We ran HSEsol on B19 TiAu (remark: other calculations of this phase find no net moment) and found that its net moment is 1.29 μB/formula unit.
When CsSr2PuO5 [Immm] is calculated with r²SCAN, the net moment is 0.00 μB/formula unit.
We ran BEEF-vdW on BaSrCr4O8 [P-31m, No. 162] (remark: another spin order may be lower) and found that its net moment is 12.00 μB/formula unit.
We ran rev-vdW-DF2 on hexagonal Ge2Sb2Te5 and found that its net moment is 0.00 μB/formula unit.
We ran r2SCAN+U on CuMn(PO4)2 [P1, No. 1] and found that its net moment is 0.00 μB/formula unit.
We ran r²SCAN on NpO3 [P4/mmm, No. 123] and found that its net moment is 0.00 μB/formula unit.
When CsZn4As3 [P4/mmm] is calculated with r2SCAN+rVV10, the net moment is 0.00 μB/formula unit.
When inverse Heusler Ti2CoSi is calculated with WC (remark: another spin order may be lower), the net moment is 3.00 μB/formula unit.
When DyCuGa3 [I-4m2, No. 119] is calculated with r²SCAN (remark: 4f moments left out), the net moment is 0.00 μB/formula unit.
We ran r²SCAN on BaAuSnGe2 [I4mm, No. 107] and found that its net moment is 0.00 μB/formula unit.
When NaGeP [P63mc, No. 186] is calculated with r²SCAN, the net moment is 0.00 μB/formula unit.
When Ac2Cu2O5 [P42/m] is calculated with r2SCAN+U, the net moment is 0.00 μB/formula unit.